compound; symmetry; theory; remark; net magnetic moment [μB per formula unit]
MnNb12O11; I4/mmm; r2SCAN meta-GGA; the magnetic order is undecided; 1.01
USbTe; P4/nmm; WC; -; 2.52
Fe5Sb4; I4/m; DFT (PBEsol); -; 7.43
Ag3TeSe4; Cmmm; r²SCAN+rVV10; -; 0.00
SrEuRu4As4; P4/mmm; r2SCAN meta-GGA; -; 6.87
Cs2CaMn2Te4; C2/m; r2SCAN meta-GGA; -; 0.00
Hg2ZnS3; Cmc21; r2SCAN meta-GGA; -; 0.00
Fe3GaTe2; P63/mmc; r2SCAN meta-GGA; -; 7.34
HfTiPd6; P63/mmc; MS2; -; 0.00
AuInSe2; I-42d; r2SCAN meta-GGA; -; 0.00
Ni2InS3; Pc; r2SCAN meta-GGA; -; 0.00
CaTi5Ag; P21/m; r2SCAN meta-GGA; -; 0.00
SnSi9; Cc; r2SCAN meta-GGA; -; 0.00
UAsS; P4/nmm; DFT (PBEsol); -; 2.21
Cr3AlB2; Pmmn; r2SCAN meta-GGA; -; 0.00
LiGa2IBr6; C2; r²SCAN+rVV10; -; 0.00
Mn3Co4Pt; P-4m2; r2SCAN meta-GGA; "doubtful; another spin order may be lower"; 6.15
MnP-type PdGe; Pnma; DFT-LDA; -; 0.00
Ti6MoCo5; Immm; r2SCAN meta-GGA; -; 3.04
1T-PtS2; -; r²SCAN+rVV10; -; 0.00
Rb2Mn3S4; P1; r²SCAN+rVV10; -; 5.00
La2Rh5B4; Fmmm; r2SCAN meta-GGA; -; 0.00
Pd3S; Cmcm; r2SCAN meta-GGA; -; 0.00
InFeIr2; Fm-3m; r2SCAN meta-GGA; another spin order may be lower; 4.62